Within r2SCAN meta-GGA, CdSrH4F8 (F222) (remark: doubtful) is found to have a hole mass (harmonic mean over directions) of 3.259 m_e.
Within r2SCAN meta-GGA, SrRuVO6 (P3) is found to have a Curie Weiss temperature of -56 K.
Within r2SCAN with spin–orbit coupling, SbSeS5 (P1) is found to have a undoped conductivity over relaxation time (best conducting, 900 K) of 0.00027 ×10¹⁸ per Ω m s, a undoped conductivity over relaxation time (second, 900 K) of 0.00019 ×10¹⁸ per Ω m s and a undoped conductivity over relaxation time (third, 900 K) of 7.7e-05 ×10¹⁸ per Ω m s.
GaZn2SrSi (I4mm) (+1.6% [100] uniaxial strain) was studied in r2SCAN meta-GGA, where its lowest optical phonon at the zone centre (negative if imaginary) equals 76.89 cm⁻¹.
SiGe(110) [F-43m] on ZnGeAs2(110) [I-42d] was studied in r2SCAN+rVV10 with dielectric-dependent hybrid r2SCAN band edges (remark: not checked against measurements), where its valence offset (film less substrate) equals 0.17 eV and its conduction offset (film less substrate) equals 0.21 eV.
ZnCu2SiO4 (C2/m) was studied in DFT (PBEsol), where its volume equals 10.3 Å³ per atom.
Within HSE06 hybrid DFT, the TiAl4O8 (20-1) surface (C2/m) (terminated by O over Al, from the bulk band edges) is found to have a surface electron affinity of 5.89 eV.
Sn4Pd2Co (R-3m) was studied in r2SCAN meta-GGA, where its electrons per atom (filled shells, Co 3d) equals 8.0, its band centre from the Fermi level (filled shells, Co 3d) equals -1.58 eV, its electrons per atom (filled shells, Pd 4d) equals 9.3, its band centre from the Fermi level (filled shells, Pd 4d) equals -3.72 eV, its electrons per atom (filled shells, Sn 5s) equals 1.5 and its band centre from the Fermi level (filled shells, Sn 5s) equals -7.35 eV.
SmLiFr2I6 (Fm-3m) was studied in r2SCAN+rVV10, where its distance to the next valence band equals 0.00 eV.
Within DFT (PBEsol), SbInO3 (Pna21) is found to have a mean electronic relative permittivity of 5.938 and a long-wavelength refractive index (mean over directions) of 2.437.
The Se_Te defect in HgCu2SiTe2Se2 (C2) (defect formation energy minimized over growth conditions) was studied in r2SCAN+rVV10 with HSE06 band edges, where its formation energy with Fermi level in mid gap equals 0.06 eV.
Within r2SCAN+rVV10, CaSn3S4 (Pm) (remark: without LO-TO splitting) is found to have a highest zone-center phonon of 282 cm⁻¹.
Within DFT (PBEsol), UNaK2I6 (Fm-3m) is found to have a formation energy of -1.21 eV per atom.
Within HSE06 with spin–orbit coupling, Si0.9375Sn0.0625/Si0.71875Ge0.28125 on Si(001) is found to have an electron barrier from the first layer into the second of 0.110 eV, a hole barrier from the first layer into the second of -0.041 eV, a theoretical first layer's gap of 0.846 eV and a theoretical second layer's gap of 0.915 eV.
Within HSE06 hybrid DFT, Sn4Ge4SeSTe6 (P-1) (+2.4% biaxial strain parallel to (001)) is found to have a theoretical band gap of 0.41 eV.
Within r2SCAN meta-GGA, GaPt3Si2 (P21/m) is found to have an elastic constant (C11) of 259 GPa, an elastic constant (C12) of 155 GPa, an elastic constant (C13) of 144 GPa, an elastic constant (C22) of 201 GPa, an elastic constant (C23) of 153 GPa and an elastic constant (C33) of 233 GPa.